DFT results

Crystal & Space group & Functional & Result \\
\hline
LiSmEu2O4 & Pnma & r²SCAN & mean Bader basin volume (Li) 2.8 Å³; mean Bader basin volume (Sm) 15.5 Å³; mean Bader basin volume (Eu) 18.3 Å³; mean Bader basin volume (O) 14.8 Å³ \\
Ca2YSbO6 & R-3 & r²SCAN & mean Bader basin volume (Ca) 12.4 Å³; mean Bader basin volume (Y) 12.2 Å³; mean Bader basin volume (Sb) 8.8 Å³; mean Bader basin volume (O) 14.7 Å³ \\